DFT results

At the RPBE level, zircon-type O4PSc (I41/amd) (remark: the highest polar mode's) shows a TO phonon wavenumber at the Brillouin zone centre of 1005 cm⁻¹.
According to B3LYP, delafossite CuGaO2 (R-3m) (remark: the highest polar mode's) has a TO phonon wavenumber at the Brillouin zone centre of 599 cm⁻¹.
At the r2SCAN0 level, ClHg (I4/mmm) (remark: the highest polar mode's) shows a TO phonon wavenumber at the Brillouin zone centre of 245 cm⁻¹.